DFT results

| compound | symmetry | theory | result |
|---|---|---|---|
| Ti8Si (titanium silicide) | #139 | r2SCAN | formation energy relative to the convex hull 78 meV/atom; cohesive energy Ec 4.84 eV atom⁻¹; Fermi-level density of states 1.28 per eV per atom; band value of the electronic specific heat coefficient 27.09 mJ/(mol K²); mass density 4.61 g/cm³ |
| Sc4Pd2In5 intermetallic | #10 | r2SCAN | formation energy relative to the convex hull 34 meV/atom; cohesive energy Ec 3.96 eV atom⁻¹; Fermi-level density of states 0.58 per eV per atom; band value of the electronic specific heat coefficient 15.1 mJ/(mol K²); mass density 6.84 g/cm³ |
| NbMo2O8 (niobium molybdenum oxide) | #164 | PBEsol+DMFT | γel 14.97 mJ/(mol K²) |
| RhIn6Bi2 intermetallic | #189 | r2SCAN+rVV10 | formation energy relative to the convex hull 77 meV/atom; cohesive energy Ec 3.09 eV atom⁻¹; Fermi-level density of states 0.40 per eV per atom; band value of the electronic specific heat coefficient 8.55 mJ/(mol K²); mass density 8.75 g/cm³; formation energy per atom including spin-orbit coupling -0.109 eV atom⁻¹ |